First-principles data

| compound | symmetry | functional | remark | ω<sub>max</sub>(Γ) [cm^-1] |
|---|---|---|---|---|
| Ba<sub>3</sub>Mg<sub>2</sub>As<sub>4</sub> | C2/m, monoclinic | SevenNet-l3i5 (machine-learned potential) | without LO-TO splitting | 223 |